With HSE06, on the structure from r2SCAN+rVV10, we obtain for tungsten(IV) sulfide (WS2) (space group P31m) an electronic permittivity in HSE06 of 15.92. Experiment gives WS2 (3R, R3m) an electronic permittivity of 6.8 (along c, 77 K, derived from reflectance at 0.83 um, liquid-nitrogen temperature).